DFT results

## Y3Ru2In (P4/mmm), +2% (110) biaxial strain
PBEsol+DMFT results
electronic heat capacity coefficient γ: 8.472 mJ/(mol K²)

## ZrNiGe (P4/nmm), at p = 15 GPa
PBEsol+DMFT results
electronic heat capacity coefficient γ: 5.019 mJ/(mol K²)

## Cr2ZnC (R-3m)
PBEsol+DMFT results
electronic heat capacity coefficient γ: 12.064 mJ/(mol K²)

## ordered CrTa0.5Nb0.5C2 (R-3m), ordered, space group R-3m, 20% unlike pairs
PBEsol+DMFT results
electronic heat capacity coefficient γ: 21.040 mJ/(mol K²)

## Fe2IrAl3 (P4/mmm), (110) surface plane, d_slab = 6.2 Å
PBEsol+DMFT results
electronic heat capacity coefficient γ: 73.32 mJ/(mol K²)

## Co2B (I4/mcm)
PBEsol+DMFT results
electronic heat capacity coefficient γ: 32.70 mJ/(mol K²)
observed: Sommerfeld coefficient 13.401 mJ/(mol K²)

## Sc2MnCuSi4 (Amm2), +1.2% biaxial strain in the (001) plane
PBEsol+DMFT results
electronic heat capacity coefficient γ: 13.056 mJ/(mol K²)

## MoNi2Al (P4/mmm), +4.5% shear strain between [110] and [001]
PBEsol+DMFT results
electronic heat capacity coefficient γ: 9.572 mJ/(mol K²)